Calculated properties

## In3PdCa3Si2 (P-62m, hexagonal)
r2SCAN results
3p orbital population per Si atom (occupied states): 3.6
occupied Si 3p band center relative to the Fermi level: -2.07 eV

## TeSe2 (Cmmm, orthorhombic)
r²SCAN+rVV10 results
5s orbital population per Te atom (occupied states): 2.0
occupied Te 5s band center relative to the Fermi level: -10.43 eV
5p orbital population per Te atom (occupied states): 3.7
occupied Te 5p band center relative to the Fermi level: -2.66 eV
4p orbital population per Se atom (occupied states): 4.2
occupied Se 4p band center relative to the Fermi level: -3.07 eV